HgNpSnI6 [P312] by r2SCAN+rVV10 -> distance to the next valence band of its spin 0.19 eV
Rh8Ba3B6 [Fmmm] by r2SCAN -> interband ε2 (0.5 eV) 25, interband ε2 (0.75 eV) 27, interband ε2 (1 eV) 30, interband ε2 (1.25 eV) 25, interband ε2 (1.5 eV) 18, interband ε2 (2 eV) 18
kagome SnFe, at 600 K by r2SCAN (remark: metallic, and in good metals electrons carry most of the heat; by PBEsol, their part is 24 W/(m K) at 300 K; the lattice part leaves out scattering by electrons, so may be too high) -> lattice thermal conductivity 2.8 W/(m K), isotopically pure lattice thermal conductivity 2.9 W/(m K), lattice thermal conductivity in 100 nm grains 2.3 W/(m K), lattice thermal diffusivity 1.3 mm²/s, isochoric heat capacity 2.22 MJ/(m³ K), heat capacity weighted anharmonic linewidth percent of frequency 3.4
NiYB4 [I4/mmm] by r2SCAN -> mean phonon frequency (Y) 160 cm-1, mean phonon frequency (Ni) 241 cm-1, mean phonon frequency (B) 628 cm-1